Formula  Symmetry  Method  Result
C₃H₅P₃O₈  #36  HSE06+D3(BJ)  volume of the unit cell 757.5 Å³; number of atoms in the cell 76; volume per atom 9.966 Å³
gamma-AlTi  -  optB88-vdW  volume of the unit cell (Z = 1) 32.26 Å³
Au-Ag-Bi compound Au₃AgBi₂  #139  r2SCAN  volume of the unit cell (Z = 2) 288.0 Å³; volume per atom 24.00 Å³
Sr4AuHg3  Pmm2  r2SCAN  volume of the unit cell (Z = 1) 259.8 Å³